{"formula": "orthorhombic Ba₄RhGa₃", "sg": "Pmm2", "xc": "DFT-r2SCAN", "bare Drude plasma energy [eV]": 2.07, "minimum principal-axis bare plasma energy ħω_p,min [eV]": 1.36, "lowest plasmon excitation energy [eV]": 9.08, "α_s (opaque sample) [%]": 49, "luminous transmittance T_lum for a 10 nm thin film [%]": 32, "energy width ΔE of the hyperbolic window [eV]": 0.00}